Computed values

Mn(BH4)2 (space group I41/acd) / r2SCAN / V_zz at the Mn nucleus 0.96 ×10²¹ V/m² / EFG asymmetry (Mn) 0.82 / Mn NQCC (absolute value) 7.64 MHz / highest nuclear quadrupole resonance frequency of manganese 2.08 MHz / V_zz at the B nucleus 0.40 ×10²¹ V/m² / EFG asymmetry (B) 0.01
Ba2PtHfO6 (space group Fm-3m) / r2SCAN / V_zz at the Ba nucleus 0.00 ×10²¹ V/m² / V_zz at the Pt nucleus 0.00 ×10²¹ V/m² / V_zz at the Hf nucleus 0.00 ×10²¹ V/m² / V_zz at the O nucleus 11.7 ×10²¹ V/m² / EFG asymmetry (O) 0.00 / O NQCC (absolute value) 7.23 MHz
V3WSe8 (space group Cm) / r²SCAN+rVV10 / V_zz at the W nucleus -21.7 ×10²¹ V/m² / EFG asymmetry (W) 0.56
BaGa4Se7 (space group Pc) / r²SCAN+rVV10 / V_zz at the Ba nucleus -3.73 ×10²¹ V/m² / EFG asymmetry (Ba) 0.90 / Ba NQCC (absolute value) 21.3 MHz / highest nuclear quadrupole resonance frequency of barium 12.0 MHz
Zr2VFe5B2 (space group P4/mbm) / r2SCAN / V_zz at the Zr nucleus 5.31 ×10²¹ V/m² / EFG asymmetry (Zr) 0.97 / Zr NQCC (absolute value) 22.6 MHz / highest nuclear quadrupole resonance frequency of zirconium 6.01 MHz / V_zz at the V nucleus -1.19 ×10²¹ V/m² / EFG asymmetry (V) 0.09
Y6BTe5 (space group C2/m) / r²SCAN+rVV10 / V_zz at the B nucleus 0.06 ×10²¹ V/m² / EFG asymmetry (B) 0.88 / B NQCC (absolute value) 0.054 MHz / highest nuclear quadrupole resonance frequency of boron 0.030 MHz
Ba2ZrTaS6 (space group R-3m) / r2SCAN / V_zz at the Zr nucleus -6.16 ×10²¹ V/m² / EFG asymmetry (Zr) 0.00 / Zr NQCC (absolute value) 26.2 MHz / highest nuclear quadrupole resonance frequency of zirconium 7.87 MHz
Ti6Ge2Sb (space group P-62m) / r2SCAN / V_zz at the Ge nucleus 7.86 ×10²¹ V/m² / EFG asymmetry (Ge) 0.00 / Ge NQCC (absolute value) 37.2 MHz / highest nuclear quadrupole resonance frequency of germanium 6.21 MHz / V_zz at the Sb nucleus -6.51 ×10²¹ V/m² / EFG asymmetry (Sb) 0.00
La2Mn2Ge2N (space group C2/m) / r2SCAN / V_zz at the N nucleus -0.66 ×10²¹ V/m² / EFG asymmetry (N) 0.29 / N NQCC (absolute value) 0.324 MHz / highest nuclear quadrupole resonance frequency of nitrogen 0.267 MHz
Na6TeO6 (space group R-3) / r2SCAN / V_zz at the O nucleus 11.9 ×10²¹ V/m² / EFG asymmetry (O) 0.10 / O NQCC (absolute value) 7.39 MHz / highest nuclear quadrupole resonance frequency of oxygen 2.21 MHz
CaLaSn (space group I4/mmm) / r2SCAN / V_zz at the Ca nucleus -1.46 ×10²¹ V/m² / EFG asymmetry (Ca) 0.45 / Ca NQCC (absolute value) 1.44 MHz / highest nuclear quadrupole resonance frequency of calcium 0.303 MHz / V_zz at the La nucleus 3.76 ×10²¹ V/m² / EFG asymmetry (La) 0.00
SrPd5Sb3 (space group Cmcm) / r2SCAN / V_zz at the Sr nucleus -0.40 ×10²¹ V/m² / EFG asymmetry (Sr) 0.79 / Sr NQCC (absolute value) 2.93 MHz / highest nuclear quadrupole resonance frequency of strontium 0.463 MHz
TlSbP2S6 (space group P21) / r²SCAN+rVV10 / V_zz at the Tl nucleus -2.82 ×10²¹ V/m² / EFG asymmetry (Tl) 0.72 / V_zz at the Sb nucleus -14.3 ×10²¹ V/m² / EFG asymmetry (Sb) 0.16 / Sb NQCC (absolute value) 187 MHz / highest nuclear quadrupole resonance frequency of antimony 55.9 MHz
MnTiTe4 (space group P2/m) / r²SCAN+rVV10 / V_zz at the Mn nucleus -1.45 ×10²¹ V/m² / EFG asymmetry (Mn) 0.82 / Mn NQCC (absolute value) 11.6 MHz / highest nuclear quadrupole resonance frequency of manganese 3.15 MHz / V_zz at the Ti nucleus -2.17 ×10²¹ V/m² / EFG asymmetry (Ti) 0.61
HfNi2ZnSb2 (space group I-42d) / r2SCAN / V_zz at the Sb nucleus -13.4 ×10²¹ V/m² / EFG asymmetry (Sb) 0.83 / Sb NQCC (absolute value) 176 MHz / highest nuclear quadrupole resonance frequency of antimony 47.8 MHz
Y3Co2Sn4 (space group C2/m) / r2SCAN / V_zz at the Co nucleus -2.72 ×10²¹ V/m² / EFG asymmetry (Co) 0.90 / Co NQCC (absolute value) 27.6 MHz / highest nuclear quadrupole resonance frequency of cobalt 5.40 MHz